Computed values

[HSE06] wolframite-type WMgO₄ in No. 13, Li-on-Mg substitution (LiMg) (remark: further charges may be stable): transition level above valence band (+1/0) = 0.26 eV, transition level below conduction band (+1/0) = 4.59 eV, transition level above valence band (0/-1) = 0.78 eV, transition level below conduction band (0/-1) = 4.07 eV
[r2SCAN with HSE06 band edges] SnMgO₃ in No. 161, Nd-on-Mg substitution (NdMg) (remark: 4f levels left out): transition level above valence band (+1/0) = 4.10 eV, transition level below conduction band (+1/0) = 0.04 eV
[HSE06] Cu₂CaS₂ in No. 164, F-on-S substitution (FS): transition level above valence band (+1/-1) = 1.74 eV, transition level below conduction band (+1/-1) = 0.68 eV
[HSE06] Sn₃₃.₃₃O₆₆.₆₇ glass (at.%), Mg at an interstitial site (Mgᵢ), ⟨…⟩ over sites (remark: this method failed its lab check; a learned potential made the glass; only 3 of 6 sites gave a value; the carrier often lies away from the defect): transition level above valence band (+1/0) = 2.36 eV, transition level below conduction band (+1/0) = 0.03 eV
[DD-RSH-CAM] Zn4(P2S6)3 in C2/m, interstitial H: transition level above valence band (+1/-1) = 2.17 eV, transition level below conduction band (+1/-1) = 1.35 eV
[r2SCAN with HSE06 band edges] cerussite (PbCO3) in Pnma, Li on Pb's site (remark: further charges may be stable): transition level above valence band (0/-1) = 1.30 eV, transition level below conduction band (0/-1) = 3.33 eV
[DD-RSH-CAM] In₄Bi₃S₁₀ in No. 2, H at an interstitial site (Hᵢ): transition level above valence band (+1/-1) = 1.44 eV, transition level below conduction band (+1/-1) = 0.19 eV
[HSE06] Bi6MgO8(SO4)2 in C2, Bi vacancy, site 4c at 0.16 0.58 0.99: transition level above valence band (+2/0) = 1.08 eV, transition level below conduction band (+2/0) = 3.23 eV
[HSE06] Al4SbAs3 in P-43m, C on Sb's site: transition level above valence band (0/-1) = 0.08 eV, transition level below conduction band (0/-1) = 1.28 eV
[HSE06] monoclinic HfO₂ in No. 14, Zr–Lu defect pair (ZrHf–LuHf): transition level above valence band (+1/0) = 0.25 eV, transition level below conduction band (+1/0) = 5.44 eV, transition level above valence band (0/-1) = 0.47 eV, transition level below conduction band (0/-1) = 5.22 eV
[HSE06] monoclinic ZrO₂ in No. 14, Nb–Mg defect pair (NbZr–MgZr) (remark: the host may rearrange around Mg_Zr–Nb_Zr(+2); the host may rearrange around Mg_Zr–Nb_Zr(+1)): transition level above valence band (+2/+1) = 0.54 eV, transition level below conduction band (+2/+1) = 4.67 eV
[HSE06] Ga₄BaO₇ in No. 31, F-on-O substitution (FO), Wyck. 4b, frac. coords. 0.13 0.72 0.86: transition level above valence band (+1/-1) = 4.01 eV, transition level below conduction band (+1/-1) = 0.57 eV
[HSE06] Li2CdSnS4 in Pmn21, Sb on Sn's site (remark: further charges may be stable): transition level above valence band (+1/-1) = 2.17 eV, transition level below conduction band (+1/-1) = 0.89 eV
[r2SCAN with HSE06 band edges] zinc-blende CdS, native S interstitial (Sᵢ): transition level above valence band (+2/+1) = 0.21 eV, transition level below conduction band (+2/+1) = 1.90 eV, transition level above valence band (+1/0) = 0.67 eV, transition level below conduction band (+1/0) = 1.44 eV
[HSE06] VTaO₅ in No. 14, Co-on-Ta substitution (Co_Ta), Wyckoff 4e, x = 0.06, y = 0.25, z = 0.36: transition level above valence band (+3/-2) = 1.12 eV, transition level below conduction band (+3/-2) = 2.48 eV, transition level above valence band (-2/-3) = 2.25 eV, transition level below conduction band (-2/-3) = 1.36 eV
[PBE0] alpha-quartz SiO₂, S–C defect pair (SO–CO) (remark: C_O–S_O(-1) has rearranged away from the named sites): transition level above valence band (0/-1) = 5.25 eV